Within r2SCAN0, inverse spinel NiFe2O4 [Imma] is found to have a total magnetic moment per atom of 0.29 μ_B/atom. Experimentally, NiFe2O4 (spinel, Fd-3m) has a saturation moment per atom of 0.329 μB (low temperature).